Calculated properties

r2SCAN meta-GGA run on rhombohedral Ni3Se2 (R32) finished: temperature coefficient of resistance (TCR) at 300 K = 0.37 % per K, resistivity ρ at T = 77 K = 2.2 μΩ-cm, 300 K resistivity of a 8 nm line along the most conductive of the three axes = 35 μΩ-cm, electronic mean free path λ at T = 300 K weighted by contribution to the current = 12 nm, τ_Drude (300 K) = 27 fs, electron thermal conductivity k_e at 300 K (WF law) = 44 W m⁻¹ K⁻¹
PBE0 run on orthorhombic LaTlOSe2 (Aem2, #39), at the lattice parameters of LaInOSe2 finished: theoretical lowest direct bandgap = 2.220 eV
r2SCAN meta-GGA run on cubic YCu4Au(100) surface (F-43m, #216), top layer a half layer of Au, then 2 Cu finished: work function = 4.44 eV
r2SCAN+rVV10 run on amorphous Al2O3-TiO2 (molar ratio 60:40) (remark: a learned potential made the glass) finished: specific heat capacity in the harmonic approximation at 100 K = 0.217 J/(g K), specific heat capacity in the harmonic approximation at 150 K = 0.386 J/(g K), specific heat capacity in the harmonic approximation at 200 K = 0.534 J/(g K), specific heat capacity in the harmonic approximation at 250 K = 0.653 J/(g K), specific heat capacity in the harmonic approximation at 300 K = 0.747 J/(g K), specific heat capacity in the harmonic approximation at 400 K = 0.873 J/(g K)